{"compound": "NaHoSe2", "space_group": "R-3m", "method": "r²SCAN+rVV10", "remark": "without LO-TO splitting", "highest zone-center phonon frequency [cm-1]": 193}
{"compound": "Mg4P6N12Se (100) surface", "space_group": "I-43m", "system": "half a plane of P termination above 2 Mg, from the bulk band edges", "method": "r2SCAN meta-GGA", "surface ionization energy [eV]": 6.35}
{"compound": "NiGeSe3", "space_group": "C2/m", "method": "HSE06 hybrid DFT", "computed least direct gap [eV]": 1.81, "computed band gap with spin-orbit coupling [eV]": 1.78}
{"compound": "SrCaMgP2", "space_group": "Cmc21", "system": "positive charge carriers (holes)", "method": "HSE06 with spin–orbit coupling", "Seebeck coefficient at 300 K (doping 1e+18 per cm³) [μV/K]": 442, "Seebeck coefficient at 300 K (doping 1e+19 per cm³) [μV/K]": 249, "Seebeck coefficient at 300 K (doping 1e+20 per cm³) [μV/K]": 95, "Seebeck coefficient at 300 K (doping 1e+21 per cm³) [μV/K]": 43}